{"compound": "Ni4MnSb", "space_group": "C2/m, no. 12", "method": "DFT (r2SCAN)", "states at the Fermi level per eV per atom of its element (Mn 3d)": 0.31, "states at the Fermi level per eV per atom of its element (Ni 3d)": 0.50, "states at the Fermi level per eV per atom of its element (Sb 5s)": 0.065, "states at the Fermi level per eV per atom of its element (Sb 5p)": 0.27}
{"compound": "ZnIr4Nb3", "space_group": "P4/mmm, no. 123", "method": "DFT (r2SCAN)", "states at the Fermi level per eV per atom of its element (Nb 4d)": 1.06, "states at the Fermi level per eV per atom of its element (Ir 5d)": 0.49, "states at the Fermi level per eV per atom of its element (Zn 3d)": 0.019}